Calculated properties

Task: estimate the BEEF-vdW result for Ca4H6BrCl [C2/m, #12].
Answer: unit-cell volume 364.6 Å³ and number of atoms in the cell 24

Q: What does DFT-PBEsol give for Ca2Li2HfSe5 [C2/m, #12]?
A: The unit-cell volume (20 atoms) is 438.7 Å³ and the volume per atom is 21.94 Å³.

Task: estimate the PET-OMat-S (machine-learned potential) result for Ni6AgBi [P4/mmm].
Answer: unit-cell volume 105.2 Å³, number of formula units Z 1 and volume per atom 13.15 Å³

Q: What does optB88-vdW give for LiPO3 [R3m]?
A: The unit-cell volume (hexagonal axes, 15 atoms) is 204.3 Å³.

Q: What does rev-vdW-DF2 give for Ti3Se4Te2 [P-3m1, #164]?
A: The unit-cell volume (9 atoms) is 210.8 Å³.

Task: estimate the HISS result for Li2UF8 [I4/mmm].
Answer: unit-cell volume (Z = 2) 273.8 Å³

Q: What does PET-MAD-S 1.6 (machine-learned potential) give for A15 Nb3Pb [Pm-3n]?
A: The unit-cell volume (8 atoms) is 154.1 Å³.

Q: What does PET-MAD-S 1.6 (machine-learned potential) give for Hf3Ir2PdZnIn2 [Amm2, #38]?
A: The unit-cell volume (18 atoms) is 322.8 Å³ and the volume per atom is 17.93 Å³.

Task: estimate the r²SCAN+SOC result for PtAu8 [I4/mmm, #139].
Answer: unit-cell volume 307.7 Å³ and number of formula units Z 2

Task: estimate the AM05 result for HgMg2ZnTe4 [Pmm2, #25].
Answer: unit-cell volume (8 atoms) 261.0 Å³ and volume per atom 32.62 Å³

Q: What does DFT-PBE give for Zr4C3N [Pm-3m, #221]?
A: The unit-cell volume is 102.7 Å³ and the number of formula units Z is 1.

Task: estimate the DFT-r2SCAN result for L12 Ni3Ga.
Answer: unit-cell volume (4 atoms) 44.28 Å³ and volume per atom 11.07 Å³

Task: estimate the r²SCAN+D3(BJ) result for AuPS2 [Pm, #6].
Answer: unit-cell volume (Z = 1) 87.54 Å³

Task: estimate the vdW-DF-cx result for β-tin Si [I41/amd].
Answer: unit-cell volume (4 atoms) 62.12 Å³

Task: estimate the r²SCAN+rVV10 result for C16H20Cl2NiO10 [P-1, #2].
Answer: unit-cell volume (49 atoms) 476.8 Å³

Q: What does DFT-r2SCAN give for CaNiAlSi2 [I-4m2, #119]?
A: The unit-cell volume is 164.0 Å³ and the number of atoms in the cell is 10.

Task: estimate the RPBE result for Heusler Rh2MnSn.
Answer: unit-cell volume 254.1 Å³, number of atoms in the cell 16 and volume per atom 15.88 Å³

Task: estimate the DFT-r2SCAN result for Mo [P63/mmc].
Answer: unit-cell volume (2 atoms) 32.06 Å³

Q: What does PET-OMat-S+D3(BJ) (machine-learned potential) give for C8H18N2O4 [C2/m, #12]?
A: The unit-cell volume (Z = 2) is 517.7 Å³.

Task: estimate the DFT-r2SCAN result for Sc4Ti2In3N3 [C2/c, #15].
Answer: unit-cell volume 774.2 Å³ and number of atoms in the cell 48

Task: estimate the MACE-MPA-0 (machine-learned potential) result for TiPdGeSi [Pmn21, #31] (remark: doubtful: it relaxed to a cell whose proportions differ from the given one's by over 8%).
Answer: unit-cell volume (Z = 2) 119.1 Å³

Q: What does PET-OMAD-S (machine-learned potential) give for BaMg2SbAs [C2/m]?
A: The unit-cell volume (Z = 4) is 579.5 Å³.

Task: estimate the DFT-r2SCAN result for Zr2CO [Fd-3m].
Answer: unit-cell volume 809.0 Å³ and number of atoms in the cell 64

Task: estimate the PET-OMAD-S (machine-learned potential) result for L12 Ni3Ge [Pm-3m].
Answer: unit-cell volume (Z = 1) 43.73 Å³

Task: estimate the DFT-PBEsol result for Cs3KAu2As2 [Pm, #6].
Answer: unit-cell volume (8 atoms) 270.1 Å³

Task: estimate the MACE-MPA-0 (machine-learned potential) result for CaMn2Se4 [Fd-3m, #227] (remark: not the ground state).
Answer: unit-cell volume (Z = 8) 1409 Å³ and volume per atom 25.16 Å³

Task: estimate the DFT (LDA) result for InAlGa2N3P [Pm].
Answer: unit-cell volume 111.4 Å³ and number of atoms in the cell 8

Q: What does PET-OMat-S (machine-learned potential) give for rutile VO2 [P42/mnm] (remark: doubtful: it relaxed to a cell whose proportions differ from the given one's by over 8%)?
A: The unit-cell volume is 61.81 Å³, the number of formula units Z is 2 and the volume per atom is 10.30 Å³.

Task: estimate the DFT-r2SCAN result for YGa2 [P6/mmm].
Answer: unit-cell volume (Z = 1) 62.48 Å³ and volume per atom 20.83 Å³

Task: estimate the DFT-r2SCAN result for SrMnIrAs2 [F222, #22].
Answer: unit-cell volume (20 atoms) 406.4 Å³

Task: estimate the DFT-r2SCAN result for thallium gallium telluride [I4/mcm, #140].
Answer: unit-cell volume (Z = 4) 508.2 Å³

Q: What does DFT-PBE give for silver?
A: The unit-cell volume (4 atoms) is 71.99 Å³.